When CrNbF6 in P-1 is calculated with r²SCAN+U, the unit cell volume (Z = 1) is 115.5 Å³.
We ran r²SCAN+U on SrFe2O4 in Cm and found that its conventional cell volume (14 atoms) is 229.3 Å³.
We ran SevenNet-0 (machine-learned potential) on Y2CO in R-3m and found that its unit cell volume (hexagonal axes, 12 atoms) is 186.9 Å³.
When Rb2Pu2ZrSe6 in C2/m is calculated with r²SCAN+rVV10, the cell volume (22 atoms) is 712.8 Å³.
We ran B3PW91 on K3NaO2 in P-3m1 and found that its volume of the unit cell is 358.3 Å³, its number of formula units Z is 2 and its volume per atom is 29.85 Å³.
We ran PBE on Mg5ZnO6 in P31m and found that its unit cell volume is 146.3 Å³ and its number of formula units Z is 1.
When Ca3Cu2Zn4 in C2/m is calculated with r²SCAN, the conventional cell volume is 369.9 Å³ and the number of atoms in the cell is 18.
We ran GAM on ordered Hf2.5Ti0.5Sn in I4/mmm and found that its unit cell volume (16 atoms) is 339.0 Å³ and its volume per atom is 21.19 Å³.
We ran PBEsol on HfZr2TiC2N2 in Cmmm and found that its cell volume V (16 atoms) is 184.0 Å³.
We ran MACE-MPA-0 (machine-learned potential) on ScAl7N8 in Cm and found that its unit cell volume is 355.0 Å³ and its number of formula units Z is 2.
We ran r²SCAN on Nd2SmPa3O12 in Fddd and found that its unit-cell volume (Z = 8) is 1950 Å³.
When Mo3SnS6Se2 in P3m1 is calculated with HSE06+D3(BJ), the volume of the conventional unit cell is 218.9 Å³, the number of atoms in the cell is 12 and the volume per atom is 18.24 Å³.
We ran PBEsol on AgCu8 in R-3 and found that its volume of the conventional unit cell (hexagonal axes) is 323.7 Å³, its number of formula units Z is 3 and its volume per atom is 11.99 Å³.
When MnAl6Si4O19 in P21/m is calculated with r²SCAN+U, the cell volume (Z = 2) is 605.4 Å³.
We ran r²SCAN on TiCu4Be in Cmc21 and found that its conventional cell volume (Z = 4) is 281.0 Å³.
When Al2Te3 in I41md is calculated with PET-OMat-S (machine-learned potential), the volume of the unit cell is 738.5 Å³, the number of formula units Z is 4 and the volume per atom is 36.93 Å³.
When MnFe3B2 in Pmmn is calculated with r²SCAN, the unit cell volume (Z = 2) is 113.2 Å³ and the volume per atom is 9.430 Å³.
We ran r²SCAN on RbNaCoMnSe3 in C2/c and found that its unit cell volume (56 atoms) is 1558 Å³.
We ran LDA on AlVTe2O8 in P21/c and found that its unit-cell volume is 575.5 Å³ and its number of formula units Z is 4.
When NbIr3Al2 in P4/mmm is calculated with PBEsol, the unit cell volume is 84.60 Å³ and the number of formula units Z is 1.
When VB2 in Cmmm is calculated with MACE-MPA-0 (machine-learned potential), the volume of the unit cell is 46.96 Å³ and the number of atoms in the cell is 6.
We ran HISS on Ga2NP in R3m and found that its unit cell volume (hexagonal axes) is 366.6 Å³ and its number of atoms in the cell is 24.
We ran HSE06+D3 on ScGaS3 in R-3m and found that its volume of the conventional unit cell (hexagonal axes, 30 atoms) is 627.9 Å³ and its volume per atom is 20.93 Å³.
We ran PET-OMAD-S (machine-learned potential) on Be4Zn2Se5Te in P3m1 and found that its volume of the unit cell is 235.1 Å³ and its number of formula units Z is 1.
We ran vdW-DF on LaIrPd in Imma and found that its volume of the unit cell (12 atoms) is 246.2 Å³.
When Ho3Ni4Bi8 in Pbam is calculated with PBE, the unit-cell volume (30 atoms) is 726.9 Å³.
When ordered Zn0.5Hg0.5Te in P-4m2 is calculated with r²SCAN, the volume of the unit cell (4 atoms) is 127.4 Å³.
When Pt2Pb3 in P63/mmc is calculated with r²SCAN, the unit cell volume is 242.6 Å³ and the number of atoms in the cell is 10.
When LaNi4As3 in P4/mmm is calculated with r²SCAN, the conventional cell volume (Z = 1) is 127.5 Å³.
We ran PBEsol on ScCo3B2 in P6/mmm and found that its volume of the unit cell is 59.53 Å³ and its number of atoms in the cell is 6.
We ran r²SCAN0 on aluminium orthovanadate in C2/m and found that its unit-cell volume is 515.2 Å³, its number of atoms in the cell is 48 and its volume per atom is 10.73 Å³.
We ran r²SCAN on Ra2AuScO4 in P4/mmm and found that its unit-cell volume (Z = 1) is 147.1 Å³.